formula & space group & method & static refractive index n(0) & electronic dielectric constant & refractive index n (λ = 589 nm) & optical birefringence (λ → ∞) & Δn at 589 nm & reciprocal dispersive power \\
\hline
monoclinic Cd$_{5}$MnBr$_{12}$ (cadmium manganese bromide) & C2/m, no. 12 & r2SCAN+U+rVV10 shifted to the HSE06 gap & 1.99 & 3.95 & 2.04 & 0.034 & 0.036 & 26 \\